Computed values

r²SCAN shifted to the HSE06 gap + spin-orbit coupling run on Pb3AsO4Br3 in R3m finished: refractive index extrapolated to infinite wavelength = 2.05, ε_inf = 4.20, refractive index at 589 nm = 2.14, long-wavelength birefringence = 0.114, birefringence at 589 nm = 0.142, Abbe number Vd = 16
r²SCAN+rVV10 shifted to the HSE06 gap run on C12H16CaK2N12O16 in C2/m finished: refractive index extrapolated to infinite wavelength = 1.66, ε_inf = 2.76, refractive index at 589 nm = 1.68, long-wavelength birefringence = 0.329, birefringence at 589 nm = 0.352, Abbe number Vd = 43
r²SCAN+U shifted to the HSE06 gap run on Tl2MnCrF6 (thallium manganese chromium fluoride) in I4/mmm finished: refractive index extrapolated to infinite wavelength = 1.79, ε_inf = 3.20, refractive index at 589 nm = 1.83, long-wavelength birefringence = 0.013, birefringence at 589 nm = 0.010, photon energy at which the direct absorption coefficient reaches 1 μm⁻¹ = 3.29 eV
r²SCAN+rVV10 shifted to the HSE06 gap run on AsSeCl in P21/c finished: refractive index extrapolated to infinite wavelength = 2.57, ε_inf = 6.62, refractive index at 589 nm = 2.80, long-wavelength birefringence = 0.240, birefringence at 589 nm = 0.403, photon energy at which the direct absorption coefficient reaches 1 μm⁻¹ = 2.35 eV
r²SCAN shifted to the HSE06 gap run on alpha-Al2S3 in P61 finished: refractive index extrapolated to infinite wavelength = 2.17, ε_inf = 4.72, refractive index at 589 nm = 2.24, long-wavelength birefringence = 0.040, birefringence at 589 nm = 0.044, Abbe number Vd = 25
r²SCAN+U shifted to the HSE06 gap run on NaUO(PO4) in C2/c finished: refractive index extrapolated to infinite wavelength = 1.71, ε_inf = 2.92, refractive index at 589 nm = 1.73, long-wavelength birefringence = 0.117, birefringence at 589 nm = 0.125, Abbe number Vd = 47
r²SCAN+U+rVV10 shifted to the HSE06 gap run on Mn2CsSbCl8 in R32 finished: refractive index extrapolated to infinite wavelength = 1.91, ε_inf = 3.63, refractive index at 589 nm = 1.98, long-wavelength birefringence = 0.071, birefringence at 589 nm = 0.077, Abbe number Vd = 16
r²SCAN+rVV10 shifted to the HSE06 gap run on C21H16O2S in P1 finished: refractive index extrapolated to infinite wavelength = 1.82, ε_inf = 3.31, refractive index at 589 nm = 1.87, long-wavelength birefringence = 0.236, birefringence at 589 nm = 0.260, Abbe number Vd = 21